Calculated properties

Crystal	Symmetry	Functional	Result
TlNpBr6	C2/m	r2SCAN+rVV10	energy above the convex hull 61 meV per atom; cohesion energy 3.24 eV per atom; mass density 5.40 g cm⁻³; spin-orbit-corrected formation energy per atom -1.203 eV per atom
Np2NCl3	#12	r²SCAN	magnetic moment 0.00 μB per atom